First-principles data

crystal  space group  method  remark  300 K thermoelectric power (TEP) without doping [uV/K]  600 K thermoelectric power (TEP) without doping [uV/K]  900 K thermoelectric power (TEP) without doping [uV/K]
HgGeTe  P3m1  r²SCAN + SOC  The undoped crystal's own electrons and holes change the coefficient by 10 μV/K or more up to 10²¹ per cm³ at 300 K, up to 10²¹ at 600 K and up to 10²¹ at 900 K, and the second set's often at heavier doping and lower temperature too. Those values, of which some even have their sign reversed, hang on the overlap, and on giving electrons and holes the same relaxation time. r2SCAN can close a real gap. HSE06 gives these bands no gap  -6  -11  -15